Simulation summary

## Sc₅Se₂ (space group C2/c)
r2SCAN results
hyperbolic bandwidth: 0.00 eV
avg. Im ε_inter for λ from 800 to 2500 nm: 29

## Li₂SiSeS₂ (space group Cmc2₁)
r2SCAN results
electron effective mass mn* (density of states): 1.7 m0
effective density of states at the conduction band edge at 300 K: 5.5e+19 cm^-3
energy offset of the second conduction band from the first: 0.22 eV
mh*: 2.1 m0
density-of-states mass md* for holes: 5.9 m0
valence-band effective DOS at 300 K: 3.6e+20 cm^-3

## Au₇Ag₃ (space group P-1), neutral Au vacancy defect (site 2 of 4), supercell of 30 atoms
HISS results
remark: doubtful
density of states within about 0.4 eV of the Fermi energy: 0.205 states/eV per atom

## Y₂PtAs₂ (space group P6₃mc)
r2SCAN results
mean Bader atomic volume of yttrium: 15.5 Å3
mean Bader atomic volume of platinum: 23.6 Å3
mean Bader atomic volume of arsenic: 28.2 Å3